Ti4Ta4W3 (C2/m) was studied in HSE06, where its calculated band-gap energy equals 0.0 eV.
tetragonal HgRh₂NiC (#123) was studied in LDA, where its lowest ω_opt(Γ) (< 0 if imaginary) equals 86.66 1/cm.
Within r2SCAN, cubic Nb₆RuIr (#200) is found to have a ρ of 10.38 g/cm^3, a mean distance to the closest neighbouring atom of 2.642 Å, a lattice parameter a of 5.144 Å, an Ir–neighbour distance averaged over the 12 closest atoms of 2.877 Å and a Ru–neighbour distance averaged over the 12 closest atoms of 2.874 Å.
TaNi₂ on top of germanium (110) was studied in r2SCAN with HSE06 band edges (remark: this method failed its lab check), where its electron injection barrier equals 0.55 eV and its hole injection barrier equals 0.11 eV.
Within PET-OMAD-S (machine-learned potential), trigonal TiNbAu (#164) is found to have a lowest ω_opt(Γ) (< 0 if imaginary) of 91.31 1/cm.
Within r2SCAN+U, trigonal Ba₃ZnFe₂O₉ (#164) is found to have an optical dielectric constant (real part, 633 nm) of 3.0 and an ε″(633 nm) of 4.4.
Within r2SCAN, cubic YFe₄Ga (#216) is found to have an Y-4d N(E_F) per eV per Y atom of 0.42, a Fe-3d N(E_F) per eV per Fe atom of 0.67, a Ga-4s N(E_F) per eV per Ga atom of 0.024 and a Ga-4p N(E_F) per eV per Ga atom of 0.44.
Within r2SCAN, the (001) facet of monoclinic La₂N₂Se (#15) (terminated by half a plane of Se over La) is found to have an outward shift δz of outer Se atoms with respect to mid-slab of 0.00 Å.